HoK₃O₈P₂ [P2₁/m], T = 600 K by r2SCAN => lattice thermal conductivity (a) 0.73 W/(m K), lattice thermal conductivity (b) 1.1 W/(m K), lattice thermal conductivity (c) 0.98 W/(m K)
pentatungsten trisilicide [I4/mcm], neutral Si vacancy (VSi), 4a position, fractional coordinates 0, 0, 0.25, silicon-rich environment by r2SCAN => defect formation energy 1.71 eV